First-principles data

Li3GaSiO5 (#33), 300 K | r2SCAN meta-GGA | lattice thermal conductivity: 11 W/(m K) | isotopically pure lattice thermal conductivity: 12 W/(m K) | lattice thermal conductivity in 100 nm grains: 6.4 W/(m K) | lattice thermal diffusivity: 4.1 mm²/s | isochoric heat capacity: 2.78 MJ/(m³ K) | heat capacity weighted anharmonic linewidth percent of frequency: 1.1
triclinic BiTaO4, Li interstitial defect (Li_i) | r2SCAN, against HSE06's band edges | defect's donor level, below the conduction-band bottom: 0.41 eV | defect's acceptor level, above the valence-band top: 3.77 eV | defect's deepest level, from the nearer band edge: 0.41 eV
Ba2Pt3O8 (C2/m) | r2SCAN meta-GGA | magnetic moment: 0.00 μB per atom
GeS (#156) | r2SCAN+rVV10 | highest phonon frequency: 385 cm-1 | highest longitudinal phonon frequency at gamma: 385 cm-1 | mean phonon frequency: 189 cm-1 | Debye temperature of the mean phonon frequency: 362 K | widest phonon gap: 103 cm-1 | zero point energy: 35.1 meV/atom
In3GaAsSb3 (#160), substitutional Cd impurity at the In site (Cd_In) (next to 3 As and 1 Sb), site fraction 1/12 | PET-OMat-S (machine-learned potential) | substitution energy: 0.35 eV
FeSe2 (101) [Pnnm] covered by MgO (100) [Fm-3m] | r2SCAN+rVV10 | work of separation: 0.44 J/m² | shortest distance across: 2.98 Å | interface dipole: -0.19 eV
Pm-3m CsBr(110) on P42/mmc PtS(101) | r2SCAN+rVV10 with HSE06 band edges | valence offset (film less substrate): -1.58 eV | conduction offset (film less substrate): 2.42 eV
tetragonal perovskite SrHfO3, neutral Sr-site vacancy (V_Sr), Sr-rich | r2SCAN meta-GGA | unrelaxed formation energy: 10.61 eV | change of net moment: 2 μB
BaZn2(PO4)2 (P21/c), Ba vacancy | r2SCAN with HSE06 band edges (remark: further charges may be stable) | zero phonon line (electron capture at charge -1): 3.83 eV | relaxation energy (electron capture at charge -1): 1.29 eV | mean phonon energy (electron capture at charge -1): 79 meV | lower bound on the Huang Rhys factor (electron capture at charge -1): 16.3 | classical barrier to nonradiative capture (electron capture at charge -1): 1.25 eV | emission peak if radiative (electron capture at charge -1): 2.54 eV
RbNaMg2P2 (#99), neutral Na-site vacancy (V_Na), 24-site supercell | mTASK (remark: doubtful) | net spin moment of the cell: 0.997 μB
Sc5P3 (#193) | r2SCAN+rVV10 (remark: the magnetic order is undecided) | largest atomic moment: 0.21 μB | magnetisation: 0.00 T | size of the spin polarisation at Fermi level: 0.00 % | lead of parallel spins over the best other order: -4 meV per magnetic atom
4H-PbI2 | r2SCAN+rVV10 | field gradient Vzz (Pb): 1.54 ×10²¹ V/m² | field gradient's asymmetry (Pb): 0.00